Computed values

Pd3Ca2Li (R-3m, rhombohedral)
functional: DFT-r2SCAN
spectral width of the hyperbolic regime: 0.00 eV
average interband ε₂ between 800 and 2500 nm: 28

triiron aluminide (Fe3Al) (I4/mmm, tetragonal)
functional: DFT-r2SCAN
N(EF): 0.53 per eV per atom

ZnHgBeTe3(010) surface (Imm2, orthorhombic), 8.5-Å-thick slab
functional: PET-OMat-S+D3(BJ) (machine-learned potential)
specific surface energy: 0.40 J/m2

CdH3SI3 (Pm, monoclinic)
functional: r2SCAN+rVV10
valence-band separation Ev1 − Ev2: 0.00 eV

ZnY2S4 (Pnma, orthorhombic), S-on-Zn antisite, at the allowed chemical potentials that minimize its formation energy
functional: r2SCAN with HSE06 band edges
formation energy ΔEf with the Fermi level at the center of the bandgap: 1.12 eV

La4BBr5 (C2/m, monoclinic)
functional: r2SCAN+rVV10
Re(ε) at 633 nm: 3.5
ε″(633 nm): 3.1

AsSe (P-3m1)
functional: r2SCAN+rVV10
spectral reflectance R(λ) at 450 nm: 68 %
spectral reflectance R(λ) at 550 nm: 62 %
spectral reflectance R(λ) at 633 nm: 59 %
spectral reflectance R(λ) at 650 nm: 59 %

Mg2IrZn2 (C2/c)
functional: DFT-PBEsol
average DOS within approximately ±0.4 eV of the Fermi level: 0.341 states/eV per atom

Y3O4I (P4/mmm, tetragonal)
functional: DFT-PBEsol
lowest optical-branch frequency at the BZ center (negative for an imaginary mode): 18.62 cm^-1

Ga4Co2La3 (C2/m, monoclinic)
functional: DFT-r2SCAN
mean atoms-in-molecules (AIM) basin volume for La: 23.5 Å^3
mean atoms-in-molecules (AIM) basin volume for Co: 17.1 Å^3
mean atoms-in-molecules (AIM) basin volume for Ga: 22.7 Å^3

beta-GaS (P63/mmc), F on S's site
functional: DD-RSH-CAM
(+/0) donor level above the valence band: 1.48 eV
(+/0) donor level below the conduction band: 1.30 eV
(0/−) acceptor level above the valence band: 1.67 eV
(0/−) acceptor level below the conduction band: 1.10 eV

NbTlOBr4 (C2, monoclinic), at 2 GPa
functional: r2SCAN+rVV10
lowest optical-branch frequency at the BZ center (negative for an imaginary mode): 34.70 cm^-1

Ga2Sr2O5(010) surface (Pbca, orthorhombic), Sr-terminated, with a half layer of Sr and O beneath, from the bulk band edges
functional: DFT-HSE06
surface ionization potential (IP): 4.06 eV

crystalline Ta3ScN4 on amorphous Al2O3
functional: r2SCAN with HSE06 band edges
remark: a learned potential made the glass; doubtful
hole Schottky barrier: 4.02 eV

Rh2FeTa (P4/mmm, tetragonal)
functional: DFT-r2SCAN
volume scaling exponent of the magnetic moment: 0.86
bulk modulus (K): 241 GPa

Li2PtH2 (Immm)
functional: r2SCAN+SOC
remark: The undoped crystal's own electrons and holes change the coefficient by 10 μV/K or more up to 10²¹ per cm³ at 300 K, up to 10²¹ at 600 K and up to 10²¹ at 900 K, and the second set's often at heavier doping and lower temperature too. Those values hang on the overlap, and on giving electrons and holes the same relaxation time. r2SCAN can close a real gap. HSE06 gives these bands no gap
carrier concentration n = p in the undoped material at 300 K: 1.2e+21 cm⁻³
carrier concentration n = p in the undoped material at 600 K: 1.2e+21 cm⁻³
carrier concentration n = p in the undoped material at 900 K: 1.3e+21 cm⁻³

CsUO5SeCl(001) surface (P2_1/c, monoclinic), O-terminated, with Cs beneath
functional: DFT-r2SCAN
theoretical band gap at the surface: 2.45 eV

NiFe4Zr (F-43m, cubic)
functional: DFT-r2SCAN
intraband plasma frequency: 3.07 eV
Fermi velocity vF (rms): 2.04 ×10⁵ m/s
product of electrical resistivity ρ and carrier mean free path λ: 15.0 ×10⁻¹⁶ Ω m²
charge-current spin polarization Pj: 42 %

Pd2Si(10−11)–Sb(0001) interface
functional: r2SCAN+rVV10
work of interfacial separation per unit area: 1.18 J/m2
metal–substrate work of adhesion Wa (not exceeding 2σ_metal): 0.60 J/m2
θc: 0 degrees
interfacial distance: 1.65 Å

AlCaLiN2 (P2_1/c, monoclinic)
functional: DFT-r2SCAN
volume: 11.4 A^3/atom

Li2RbAs (Pmmn, orthorhombic)
functional: r2SCAN+rVV10
valence-band separation Ev1 − Ev2: 0.30 eV

ordered YCuSn0.5Ge0.5 (P3m1, trigonal)
functional: DFT-r2SCAN
N(EF): 0.12 per eV per atom

amorphous Ti62Ta23Sc10Zr5 oxide
functional: r2SCAN+rVV10
remark: a learned potential made the glass
vibrational specific heat (harmonic, T = 500 K): 0.594 kJ/(kg K)
vibrational specific heat (harmonic, T = 600 K): 0.616 kJ/(kg K)

cubic SrS(100) on a cubic SrSe(100) substrate
functional: r2SCAN+rVV10 with HSE06 band edges
valence-band edge of SrS above that of SrSe: -0.781 eV
conduction-band edge of SrS above that of SrSe: -0.304 eV

ordered Sr0.8Ca0.2S (I4/mmm, tetragonal)
functional: SOGGA11
ΔEf: -1.90 eV per atom

IrRuO5 (Cmcm, orthorhombic)
functional: r2SCAN+rVV10
largest site-resolved magnetic moment: 0.27 μB
μ0M: 0.00 T
unsigned degree of spin polarisation at EF: 0.00 %
energy change from FM to the most stable non-FM ordering: -8 meV per magnetic atom

ordered CuAlSe0.5S1.5 (C2, monoclinic), -1% uniaxial deformation along [010]
functional: DFT-r2SCAN
lowest optical-branch frequency at the BZ center (negative for an imaginary mode): 74.85 cm^-1

hexagonal lanthana (P-3m1, trigonal), N substituting for O next to Y substituting for La
functional: DFT-HSE06
remark: the host may rearrange around N_O–Y_La(+5); N_O–Y_La(+5) may not be converged; the host may rearrange around N_O(+5); N_O(+5) may not be converged
binding energy of the complex for (N_O-Y_La)⁵⁺ formed from N_O⁵⁺ + Y_La⁰ (> 0 is attractive): 0.66 eV

IrMnSrSi2 (I-4m2, tetragonal)
functional: DFT-r2SCAN
intraband plasma frequency: 3.57 eV
Fermi velocity vF (rms): 4.90 ×10⁵ m/s
product of electrical resistivity ρ and carrier mean free path λ: 20.1 ×10⁻¹⁶ Ω m²
minimum plasma energy ħω_p: 3.40 eV
max. plasma freq.: 3.64 eV
product of bulk resistivity and mean free path (ρ0λ) along the optimal axis: 18.0 ×10⁻¹⁶ Ω m²

AuAg4Pt (C2/m, monoclinic)
functional: DFT-r2SCAN
ΔEf: -0.05 eV per atom

NiZn2AsO6 (C2/c, monoclinic)
functional: r2SCAN+U
me* along b: 1.5 m_e
effective mass of electrons at an angle of 17° to the crystallographic a axis: 7.2 m_e
electron m* at 17° relative to the a–b plane normal: 15 m_e

I-copper tungsten sulfide, n-type carriers
functional: r2SCAN+SOC
(PF/τ)_max (300 K, abs(S) ≥ 100 μV/K): 6.6 ×10¹⁰ W/(m K² s)